{"compound": "YKS2", "space_group": "#166", "system": "hole carriers", "method": "r²SCAN with spin–orbit coupling", "Seebeck coefficient at 300 K (doping 1e+18 per cm³) [μV/K]": 523, "Seebeck coefficient at 300 K (doping 1e+19 per cm³) [μV/K]": 330, "Seebeck coefficient at 300 K (doping 1e+20 per cm³) [μV/K]": 170, "Seebeck coefficient at 300 K (doping 1e+21 per cm³) [μV/K]": 51}
{"compound": "BiYO3", "space_group": "#62", "system": "hole carriers", "method": "HSE06 with spin–orbit coupling", "Seebeck coefficient at 300 K (doping 1e+18 per cm³) [μV/K]": 549, "Seebeck coefficient at 300 K (doping 1e+19 per cm³) [μV/K]": 352, "Seebeck coefficient at 300 K (doping 1e+20 per cm³) [μV/K]": 169, "Seebeck coefficient at 300 K (doping 1e+21 per cm³) [μV/K]": 52}
{"compound": "Sr3SeS2", "space_group": "P-3m1", "system": "holes", "method": "r²SCAN with spin–orbit coupling", "Seebeck coefficient at 300 K (doping 1e+18 per cm³) [μV/K]": 484, "Seebeck coefficient at 300 K (doping 1e+19 per cm³) [μV/K]": 293, "Seebeck coefficient at 300 K (doping 1e+20 per cm³) [μV/K]": 141, "Seebeck coefficient at 300 K (doping 1e+21 per cm³) [μV/K]": 44}
{"compound": "Mg15ZnO16", "space_group": "P4/mmm", "system": "electrons", "method": "HSE06 with spin–orbit coupling", "Seebeck coefficient at 300 K (doping 1e+18 per cm³) [μV/K]": -362, "Seebeck coefficient at 300 K (doping 1e+19 per cm³) [μV/K]": -176, "Seebeck coefficient at 300 K (doping 1e+20 per cm³) [μV/K]": -50}
{"compound": "SnAgTm", "space_group": "#186", "system": "negative charge carriers (e⁻)", "method": "HSE", "Seebeck coefficient at 300 K (doping 1e+18 per cm³) [μV/K]": -11, "Seebeck coefficient at 300 K (doping 1e+19 per cm³) [μV/K]": -11, "Seebeck coefficient at 300 K (doping 1e+20 per cm³) [μV/K]": -11, "Seebeck coefficient at 300 K (doping 1e+21 per cm³) [μV/K]": -11}
{"compound": "Ca2AgSi3", "space_group": "Fmmm", "system": "holes", "method": "r²SCAN with spin–orbit coupling", "remark": "The undoped crystal's own electrons and holes change the coefficient by 10 μV/K or more up to 10²¹ per cm³ at 300 K, up to 10²¹ at 600 K and up to 10²¹ at 900 K, and the second set's often at heavier doping and lower temperature too. Those values, of which some even have their sign reversed, hang on the overlap, and on giving electrons and holes the same relaxation time. r2SCAN can close a real gap. HSE06 gives these bands no gap", "Seebeck coefficient at 300 K (doping 1e+18 per cm³) [μV/K]": -4, "Seebeck coefficient at 300 K (doping 1e+19 per cm³) [μV/K]": -4, "Seebeck coefficient at 300 K (doping 1e+20 per cm³) [μV/K]": -4, "Seebeck coefficient at 300 K (doping 1e+21 per cm³) [μV/K]": -1}
{"compound": "Ni3Cs2S4", "space_group": "#194", "system": "negative charge carriers (e⁻)", "method": "r²SCAN with spin–orbit coupling", "remark": "The undoped crystal's own electrons and holes change the coefficient by 10 μV/K or more up to 10¹⁸ per cm³ at 900 K, and the second set's often at heavier doping and lower temperature too. Those values hang on the gap, and on giving electrons and holes the same relaxation time. r2SCAN usually makes a gap too narrow", "Seebeck coefficient at 300 K (doping 1e+18 per cm³) [μV/K]": -696, "Seebeck coefficient at 300 K (doping 1e+19 per cm³) [μV/K]": -497, "Seebeck coefficient at 300 K (doping 1e+20 per cm³) [μV/K]": -300, "Seebeck coefficient at 300 K (doping 1e+21 per cm³) [μV/K]": -110}
{"compound": "AlTa3P6O24", "space_group": "#146", "system": "negative charge carriers (e⁻)", "method": "r²SCAN with spin–orbit coupling", "remark": "The electrons are so heavy that they may hop rather than move in bands, which the calculation assumes", "Seebeck coefficient at 300 K (doping 1e+18 per cm³) [μV/K]": -705, "Seebeck coefficient at 300 K (doping 1e+19 per cm³) [μV/K]": -506, "Seebeck coefficient at 300 K (doping 1e+20 per cm³) [μV/K]": -309, "Seebeck coefficient at 300 K (doping 1e+21 per cm³) [μV/K]": -119}
{"compound": "Ta2SnSrO7", "space_group": "#119", "system": "negative charge carriers (e⁻)", "method": "r²SCAN with spin–orbit coupling", "remark": "The undoped crystal's own electrons and holes change the coefficient by 10 μV/K or more up to 10¹⁹ per cm³ at 900 K, and the second set's often at heavier doping and lower temperature too. Those values hang on the gap, and on giving electrons and holes the same relaxation time. r2SCAN usually makes a gap too narrow. HSE06 gives these bands a gap of 1.33 eV", "Seebeck coefficient at 300 K (doping 1e+18 per cm³) [μV/K]": -473, "Seebeck coefficient at 300 K (doping 1e+19 per cm³) [μV/K]": -276, "Seebeck coefficient at 300 K (doping 1e+20 per cm³) [μV/K]": -98, "Seebeck coefficient at 300 K (doping 1e+21 per cm³) [μV/K]": -19}
{"compound": "NaHF2", "space_group": "#140", "system": "negative charge carriers (e⁻)", "method": "r²SCAN with spin–orbit coupling", "Seebeck coefficient at 300 K (doping 1e+18 per cm³) [μV/K]": -420, "Seebeck coefficient at 300 K (doping 1e+19 per cm³) [μV/K]": -228, "Seebeck coefficient at 300 K (doping 1e+20 per cm³) [μV/K]": -76}
{"compound": "In4S3", "space_group": "#58", "system": "negative charge carriers (e⁻)", "method": "HSE06 with spin–orbit coupling", "Seebeck coefficient at 300 K (doping 1e+18 per cm³) [μV/K]": -323, "Seebeck coefficient at 300 K (doping 1e+19 per cm³) [μV/K]": -140, "Seebeck coefficient at 300 K (doping 1e+20 per cm³) [μV/K]": -60}
{"compound": "skutterudite IrP3", "space_group": "#204", "system": "hole carriers", "method": "r²SCAN with spin–orbit coupling", "remark": "The undoped crystal's own electrons and holes change the coefficient by 10 μV/K or more up to 10¹⁸ per cm³ at 600 K and up to 10¹⁹ at 900 K, and the second set's often at heavier doping and lower temperature too. Those values hang on the gap, and on giving electrons and holes the same relaxation time. r2SCAN usually makes a gap too narrow. HSE06 gives these bands a gap of 0.78 eV", "Seebeck coefficient at 300 K (doping 1e+18 per cm³) [μV/K]": 261, "Seebeck coefficient at 300 K (doping 1e+19 per cm³) [μV/K]": 99, "Seebeck coefficient at 300 K (doping 1e+20 per cm³) [μV/K]": 27}
{"compound": "Zr2HfSe6", "space_group": "#164", "system": "negative charge carriers (e⁻)", "method": "r²SCAN with spin–orbit coupling", "remark": "The undoped crystal's own electrons and holes change the coefficient by 10 μV/K or more up to 10¹⁹ per cm³ at 600 K and up to 10¹⁹ at 900 K, and the second set's often at heavier doping and lower temperature too. Those values hang on the gap, and on giving electrons and holes the same relaxation time. r2SCAN usually makes a gap too narrow. HSE06 gives these bands a gap of 0.82 eV", "Seebeck coefficient at 300 K (doping 1e+18 per cm³) [μV/K]": -569, "Seebeck coefficient at 300 K (doping 1e+19 per cm³) [μV/K]": -372, "Seebeck coefficient at 300 K (doping 1e+20 per cm³) [μV/K]": -184, "Seebeck coefficient at 300 K (doping 1e+21 per cm³) [μV/K]": -60}
{"compound": "In2BaSe2S2", "space_group": "#66", "system": "negative charge carriers (e⁻)", "method": "r²SCAN with spin–orbit coupling", "Seebeck coefficient at 300 K (doping 1e+18 per cm³) [μV/K]": -370, "Seebeck coefficient at 300 K (doping 1e+19 per cm³) [μV/K]": -200, "Seebeck coefficient at 300 K (doping 1e+20 per cm³) [μV/K]": -116, "Seebeck coefficient at 300 K (doping 1e+21 per cm³) [μV/K]": -24}
{"compound": "PbBAsO5", "space_group": "#144", "system": "hole carriers", "method": "HSE06 with spin–orbit coupling", "Seebeck coefficient at 300 K (doping 1e+18 per cm³) [μV/K]": 690, "Seebeck coefficient at 300 K (doping 1e+19 per cm³) [μV/K]": 492, "Seebeck coefficient at 300 K (doping 1e+20 per cm³) [μV/K]": 293, "Seebeck coefficient at 300 K (doping 1e+21 per cm³) [μV/K]": 96}
{"compound": "Ba2NO6H3", "space_group": "#189", "system": "hole carriers", "method": "r²SCAN with spin–orbit coupling", "Seebeck coefficient at 300 K (doping 1e+18 per cm³) [μV/K]": 580, "Seebeck coefficient at 300 K (doping 1e+19 per cm³) [μV/K]": 384, "Seebeck coefficient at 300 K (doping 1e+20 per cm³) [μV/K]": 208, "Seebeck coefficient at 300 K (doping 1e+21 per cm³) [μV/K]": 113}